| crystal | space group | theory | result |
|---|---|---|---|
| rock-salt SnTe | Fm-3m | GGA-PBE | unit-cell volume (Z = 4) 262.0 Å³; volume per atom 32.75 Å³ |
| ordered Hg<sub>0.8</sub>Zn<sub>0.2</sub>Te | I-4m2 | PET-OMAD-S (machine-learned potential) | unit cell volume 664.5 Å³; number of atoms in the cell 20 |
| ordered W<sub>0.6</sub>Mo<sub>0.4</sub> | Fmmm | GGA-PBE | unit cell volume 319.6 Å³; number of atoms in the cell 20 |
| PbCu<sub>2</sub>O<sub>2</sub> | C2/c | vdW-DF-cx | cell volume V (Z = 4) 294.6 Å³; volume per atom 14.73 Å³ |
| VFe<sub>4</sub>Rh | Cmmm | r²SCAN | unit cell volume 151.2 Å³; number of formula units Z 2 |
| MnCrSi<sub>2</sub> | P2<sub>1</sub> | r²SCAN | unit-cell volume 95.18 Å³; number of atoms in the cell 8; volume per atom 11.90 Å³ |
| VCo<sub>3</sub>Be<sub>2</sub> | Pmma | r²SCAN | volume of the unit cell (12 atoms) 116.2 Å³; volume per atom 9.680 Å³ |
| CsRbNbCl<sub>4</sub>Br<sub>2</sub> | I-4m2 | PET-OMat-S (machine-learned potential) | unit-cell volume 613.9 Å³; number of atoms in the cell 18 |
| ordered CuTe<sub>0.5</sub>Se<sub>0.5</sub> | P-6m2 | SevenNet-l3i5 (machine-learned potential) | cell volume 276.4 Å³; number of atoms in the cell 12; volume per atom 23.03 Å³ |
| Mn2SnS4 | Imma | r²SCAN | unit-cell volume 583.5 Å³; number of atoms in the cell 28 |
| CuIr<sub>7</sub> | Fm-3m | HSE06 | cell volume V (32 atoms) 442.1 Å³; volume per atom 13.81 Å³ |
| LiCu<sub>4</sub>B<sub>9</sub>C<sub>12</sub>N<sub>9</sub>I<sub>5</sub> | P1 | r²SCAN+rVV10 | volume of the conventional unit cell 1117 Å³; number of atoms in the cell 80 |
| Ti<sub>2</sub>CS<sub>2</sub> | I4/mmm | r²SCAN+D3(BJ) | cell volume (10 atoms) 174.6 Å³; volume per atom 17.46 Å³ |
| YGa<sub>3</sub>N<sub>4</sub> | Cm | HSE06 | unit cell volume (Z = 2) 207.5 Å³; volume per atom 12.97 Å³ |
| CuInSe<sub>2</sub> | R-3m | SevenNet-l3i5 (machine-learned potential) | conventional cell volume (hexagonal axes) 248.3 Å³; number of formula units Z 3 |
| InAsTe3 | R3m | HSEsol | cell volume V (hexagonal axes) 433.9 Å³; number of atoms in the cell 15 |
| Na<sub>2</sub>HP<sub>3</sub>O<sub>9</sub> | P-1 | r²SCAN | unit cell volume (Z = 2) 356.4 Å³; volume per atom 11.88 Å³ |
| InTe | P6<sub>3</sub>/mmc | r²SCAN+rVV10 | volume of the conventional unit cell (8 atoms) 287.4 Å³ |
| Ge<sub>3</sub>As<sub>4</sub> | P-43m | GGA-PBE | unit cell volume 168.3 Å³; number of atoms in the cell 7 |
| SnGeO<sub>4</sub> | P2<sub>1</sub>2<sub>1</sub>2 | GGA-PBE | volume of the unit cell 131.2 Å³; number of formula units Z 2 |
| LaInS<sub>3</sub> | P3m1 | GGA-PBE | volume of the unit cell (5 atoms) 139.8 Å³ |
| Ca<sub>3</sub>Al<sub>4</sub>Si<sub>2</sub> | C2/m | r²SCAN | unit-cell volume 419.2 Å³; number of atoms in the cell 18 |
| Al<sub>7</sub>P<sub>4</sub>As<sub>3</sub> | R3m | GFN1-xTB (tight binding) | unit cell volume (hexagonal axes, Z = 3) 901.0 Å³ |
| Ca<sub>2</sub>FeSbO<sub>6</sub> | P2<sub>1</sub>/m | r²SCAN | unit-cell volume (20 atoms) 234.0 Å³ |